Computed values

CoB (cobalt monoboride) [I4_1/amd, no. 141] ((001)-plane biaxial strain: -1%) was studied in PBEsol+DMFT, where its electronic heat capacity coefficient γ equals 4.128 mJ/(mol K²). In the lab, unstrained CoB (Pnma) shows a Sommerfeld coefficient of 0.66 mJ/(mol K²). Within PBEsol+DMFT, the (110) surface of NbW4 [C2/m] (4.2 Å film) is found to have an electronic heat capacity coefficient γ of 13.335 mJ/(mol K²).